Compound & Space group & Case & Method & Remark & Result \\
\hline
BiMgS2Cl & No. 12 & - & r2SCAN & - & electron mass (along b) 0.23 m_e; electron mass (at 16° from the normal to the ab plane) 0.75 m_e; electron mass (at 16° from a) 1.6 m_e \\
amorphous Ta2O5 & - & holes trapped by the film itself, mean over sites & HSE06 & this method failed its lab check; a learned potential made the glass & transition level above valence band (+2/+1) 1.88 eV; transition level below conduction band (+2/+1) 3.01 eV; transition level above valence band (+1/0) 1.01 eV; transition level below conduction band (+1/0) 3.87 eV; transition level above valence band (+2/0) 1.45 eV; transition level below conduction band (+2/0) 3.44 eV \\
TiF4 & No. 62 & Nb(Ti), 4c (0.07, 0.25, 0.14) & r2SCAN+rVV10 with HSE06 band edges & further charges may be stable & zero phonon line (hole capture at charge 0) 5.22 eV; relaxation energy (hole capture at charge 0) 0.96 eV; mean phonon energy (hole capture at charge 0) 79 meV; lower bound on the Huang Rhys factor (hole capture at charge 0) 12.1; emission peak if radiative (hole capture at charge 0) 4.26 eV \\
CrMnFeGa & No. 119 & - & r2SCAN with spin–orbit coupling & - & orbital moments (spins along c, Fe) 0.046 μB; orbital moments (spins along a, Fe) 0.046 μB \\